| formula | space group | functional | real dielectric function ε_1(633 nm) | imaginary dielectric function ε_2(633 nm) |
|---|---|---|---|---|
| VFePd2 | #123 | DFT-r2SCAN | -1.4 | 38 |
| BaZn3Ga4 | #123 | DFT-r2SCAN | -6.0 | 17 |
| D022 TaNi3 | - | DFT-r2SCAN | 19 | 27 |
| Mg2Ag3In | #65 | DFT-r2SCAN | -12 | 26 |
| MgZr3Ir4 | #166 | DFT-r2SCAN | 1.1 | 14 |
| Sc4Ir5Zn | #123 | DFT-r2SCAN | -7.2 | 15 |
| MgGa | #12 | DFT-r2SCAN | -29 | 22 |
| MgAu11 | #65 | DFT-r2SCAN | -13 | 3.2 |
| ZrRhAs | #62 | DFT-r2SCAN | 7.1 | 24 |
| pyrochlore Yb2Ru2O7 | - | DFT-r2SCAN | 7.6 | 4.6 |
| Y2AgHg | #225 | DFT-r2SCAN | 0.08 | 11 |
| Zr6In5Ga | Immm | DFT-r2SCAN | 3.0 | 17 |
| Y6Sb2AsTe3 | #12 | r2SCAN+rVV10 | 6.2 | 4.3 |
| RhIn5 | #51 | DFT-r2SCAN | -17 | 31 |
| Hf5ZrN5 | #12 | DFT-r2SCAN | -8.9 | 17 |
| C16H8Cl3Cu2N4S4Se4 | #2 | r2SCAN+rVV10 | 6.2 | 1.7 |
| La2Pt6GaSi | #59 | DFT-r2SCAN | -1.2 | 19 |
| Sc2Ru3Si4 | #15 | DFT-r2SCAN | 17 | 21 |
| ZrSnSe3S | #31 | r2SCAN+rVV10 | 7.8 | 7.2 |
| ScRh5In4 | #123 | DFT-r2SCAN | 1.0 | 17 |
| Sc2MgAg3 | #123 | DFT-r2SCAN | -3.6 | 11 |
| AgSnGeS4 | #74 | DFT-r2SCAN | 9.1 | 3.1 |
| Sc2Rh5Ir | Pbam | DFT-r2SCAN | -23 | 24 |
| Ta6NbW5 | #71 | DFT-r2SCAN | -2.9 | 15 |
| MgPt2Zn | P4/mmm | DFT-r2SCAN | -7.3 | 17 |
| Co2SeS3 | P-3m1 | r2SCAN+rVV10 | 2.6 | 17 |
| MnAlP | Pnma | DFT-r2SCAN | 13 | 26 |
| SrCu3Si | P4/nmm | DFT-r2SCAN | -6.5 | 16 |
| Ca5Ni15B4 | #194 | DFT-r2SCAN | -5.4 | 18 |
| Ho4Ni13C4 | Cmmm | DFT-r2SCAN | -0.97 | 20 |
| Hf3Sn | Pm-3m | DFT-r2SCAN | -8.7 | 16 |
| BaPd2PtAs2 | I4/mmm | DFT-r2SCAN | 3.7 | 6.2 |